At the PBEsol level, Li2Zn2AsP (space group P-4m2) (2 + 2 superlattice) shows an enthalpy of formation of -0.52 eV/atom. According to r2SCAN, tetragonal Hf$_2$Ir (space group No. 140) has an enthalpy of formation of -0.75 eV/atom. According to r2SCAN, tetragonal Ho$_2$MgZrAs$_4$ (space group No. 123) has an enthalpy of formation of -1.34 eV/atom. According to PBE, orthorhombic ReBeB (space group No. 62) has an enthalpy of formation of -0.33 eV/atom. According to r²SCAN+D3, Li2HfTeO6 (space group R3) has an enthalpy of formation of -2.40 eV/atom. According to vdW-DF-cx, tetragonal Ti$_2$WRu$_3$ (space group No. 123) (remark: doubtful: it includes the strain energy of another functional's geometry) has an enthalpy of formation of -0.45 eV/atom. At the r2SCAN level, tetragonal NaAlSiS$_4$ (space group No. 82) shows an enthalpy of formation of -1.14 eV/atom. At the LDA level, MgSnSSe (space group R3m) shows an enthalpy of formation of -0.99 eV/atom. At the r2SCAN level, cubic LiNiIrGe (space group No. 216) shows an enthalpy of formation of -0.37 eV/atom. In experiments on NbI4 (Cmc21), the formation enthalpy is -260 kJ/mol. At the r2SCAN level, monoclinic NbI$_4$ (space group No. 9) shows an enthalpy of formation of -0.54 eV/atom. According to r2SCAN, trigonal Re$_2$Pd (space group No. 164) (spin-paired calculation) has an enthalpy of formation of -0.01 eV/atom. According to PBEsol, trigonal PbAl$_2$C$_2$ (space group No. 164) has an enthalpy of formation of 0.37 eV/atom. At the PBE level, rhombohedral Rh$_2$Bi$_3$Sb$_3$ (space group No. 148) shows an enthalpy of formation of -0.25 eV/atom. According to r²SCAN+U, MnSe2O5 (space group Pbcn) has an enthalpy of formation of -1.24 eV/atom. According to r²SCAN+rVV10, rhombohedral NaSn$_2$(AsO$_4$)$_3$ (space group No. 167) has an enthalpy of formation of -1.63 eV/atom. According to r2SCAN, trigonal CrAlSi (space group No. 153) (spin-paired calculation) has an enthalpy of formation of -0.14 eV/atom. At the r2SCAN level, BaRhF8 (space group P-1) shows an enthalpy of formation of -2.23 eV/atom. According to PBE, Rh2P (space group Fm-3m) has an enthalpy of formation of -0.75 eV/atom. At the PBE level, PrRe4B4 (space group P42/n) shows an enthalpy of formation of -0.31 eV/atom. According to r2SCAN, trigonal Li$_6$AsF$_3$ (space group No. 147) has an enthalpy of formation of -2.11 eV/atom. At the PBE level, monoclinic LuNbO$_4$ (space group No. 13) shows an enthalpy of formation of -3.11 eV/atom. According to optB88-vdW, a two-dimensional (2D) nanosheet of BiSb$_3$Se$_6$ has an enthalpy of formation of -0.22 eV/atom. Experiment gives Na2BeCl4 (phase not stated) a formation enthalpy of -1324.2 kJ/mol, or -1.9606 eV/atom (298 K). According to r2SCAN, Na2BeCl4 (space group Pna21) has an enthalpy of formation of -1.88 eV/atom. According to r²SCAN+rVV10, monoclinic Tl$_2$MnCr$_2$O$_6$ (space group No. 15) has an enthalpy of formation of -1.91 eV/atom.